Computed values

When triclinic Na₂Ni(SeO₄)₂·2H₂O [#2] (temp. 300 K) is calculated with r2SCAN+U, the grain-interior phonon thermal conductivity parallel to a at 100 nm grain size is 2.4 W/mK, the single-grain lattice thermal conductivity κl (b axis, 100 nm grain) is 1.8 W/mK and the grain-interior phonon thermal conductivity parallel to c at 100 nm grain size is 1.3 W/mK.
When Sc6IrP2 [P-62m] is calculated with DFT-r2SCAN, the bulk modulus is 97 GPa.
We ran HISS on a (100)-oriented surface of tetragonal Sn₄PSe₃ [#139] (film 14.5 angstroms in thickness) (remark: doubtful: it includes the strain energy of another functional's geometry) and found that its surface energy σ is 0.18 J m-2.
When tetragonal Ir₄SrSi₂ [#136] is calculated with DFT-r2SCAN, the calculated bandgap is 0.00 eV.
We ran DFT-r2SCAN on cubic BiPd₄La [#216] and found that its μ_0M_s is 0.047 T and its spin polarization at the Fermi level is 9 %.
We ran DFT-r2SCAN on tetragonal Zn₅CuPt₄ [#123] and found that its volume per atom is 13.8 Å3/atom.
We ran DFT-r2SCAN on orthorhombic ScBiO₄ [#65] and found that its bismuth electric field gradient (Vzz) is 26.2 ×10²¹ V/m², its EFG asymmetry parameter η at the Bi site is 0.76, its modulus of the bismuth nuclear quadrupole coupling e²Qq/h is 267 MHz, its frequency of the uppermost Bi NQR line is 42.3 MHz, its scandium electric field gradient (Vzz) is -2.78 ×10²¹ V/m² and its EFG asymmetry parameter η at the Sc site is 0.11.
We ran DFT-r2SCAN on orthorhombic TiZrCuS₄ [#74] and found that its bulk-to-shear modulus ratio is 2.45, its speed of longitudinal sound waves is 5.84 km s⁻¹, its vt is 3.00 km s⁻¹, its Debye sound velocity vD is 3.36 km s⁻¹, its T_Debye is 375 K and its κL,min is 0.93 W/mK.